DFT results

Task: estimate the r²SCAN result for Ta₂NbW₂Mo₄ in C2/m, no. 12.
Answer: DOS(EF) (with SOC) 0.41 per eV per atom

Task: estimate the r²SCAN result for C15 TaV₂.
Answer: DOS(EF) (with SOC) 1.39 per eV per atom and binding energy per atom relative to free atoms (SOC included) 5.72 eV atom⁻¹

Q: What does r²SCAN give for Sr₂Pd₄SnSi₃ in P4̄m2, no. 115?
A: The DOS(EF) (with SOC) is 0.44 per eV per atom.

Q: What does r²SCAN give for Y₂PdPt₄Ga₃ in P4̄m2, no. 115?
A: The DOS(EF) (with SOC) is 0.39 per eV per atom.

Q: What does r²SCAN give for Sc₃Te₂Se in C2/m, no. 12?
A: The DOS(EF) (with SOC) is 0.40 per eV per atom.

Task: estimate the r²SCAN result for TiNi₉Sb₂ in P4/mmm, no. 123.
Answer: DOS(EF) (with SOC) 0.69 per eV per atom

Q: What does r²SCAN give for Sr₄Ce₃PaN₈ in R3̄m, no. 166?
A: The DOS(EF) (with SOC) is 0.58 per eV per atom.

Task: estimate the r²SCAN result for Au₇As in Fm3̄m, no. 225.
Answer: DOS(EF) (with SOC) 0.30 per eV per atom